First-principles data

formula  symmetry  functional  result
Sc5HfMn4  P4/mmm  r2SCAN  unit cell volume 202.9 Å³; number of atoms in the cell 10; volume per atom 20.29 Å³
Ti<sub>2</sub>SiGeO<sub>8</sub>  Immm  PBEsol  unit cell volume 228.0 Å³; number of formula units Z 2
Sr<sub>2</sub>TiHfO<sub>6</sub>  P4/mmm  LDA  unit cell volume 124.5 Å³; number of formula units Z 1; volume per atom 12.45 Å³
MnAlGe<sub>2</sub>  Cmcm  r2SCAN  unit cell volume (Z = 4) 243.7 Å³